Simulation summary

* Ga6InP7 (#44): r2SCAN directional harmonic mean hole mass ⟨1/mh*⟩⁻¹ 0.277 m_e, Hill shear modulus 53.31 GPa, Young's modulus (Voigt–Reuss–Hill average) 132.0 GPa, ν (Hill average) 0.238, empirically estimated Vickers hardness 8.049 GPa
* Ca6FNPb2 (#225): r2SCAN directional harmonic mean hole mass ⟨1/mh*⟩⁻¹ 0.092 m_e
* CaCl3Rb (#127), on the lattice of RbSrCl3: vdW-DF-cx (remark: doubtful) directional harmonic mean hole mass ⟨1/mh*⟩⁻¹ 2.190 m_e
* CrKLiO4 (#82), +2% biaxial strain in the (001) plane, other dimensions held: PBEsol (remark: doubtful) directional harmonic mean hole mass ⟨1/mh*⟩⁻¹ 6.052 m_e
* Ag2HfBr4Cl2 (C2/m): rVV10 directional harmonic mean hole mass ⟨1/mh*⟩⁻¹ 1.059 m_e, maximum zone-centre phonon frequency ω_max of the modelled cell 274.0 1/cm, mixing enthalpy with respect to P-31m Ag2HfCl6 and P-31m Ag2HfBr6 -3.352 meV atom⁻¹
* C10H18 (#14), at 1 GPa: rVV10 directional harmonic mean hole mass ⟨1/mh*⟩⁻¹ 2.029 m_e
* AlGa2NP2 (#44): PBEsol directional harmonic mean hole mass ⟨1/mh*⟩⁻¹ 0.212 m_e, Hill shear modulus 60.02 GPa, Young's modulus (Voigt–Reuss–Hill average) 151.8 GPa, ν (Hill average) 0.264, empirically estimated Vickers hardness 9.063 GPa
* Cd2HgS3SeZn (#6): LDA directional harmonic mean hole mass ⟨1/mh*⟩⁻¹ 0.124 m_e, maximum zone-centre phonon frequency ω_max of the modelled cell 302.9 1/cm